AgZn$_2$InSe$_4$ [P$\bar{3}$m1] | r²SCAN+rVV10 | conventional cell volume 359.5 Å³ | number of atoms in the cell 16 | volume per atom 22.47 Å³
As$_4$Sb$_2$STe$_8$ [C2/m] | r²SCAN+rVV10 | volume of the conventional unit cell 868.1 Å³ | number of formula units Z 2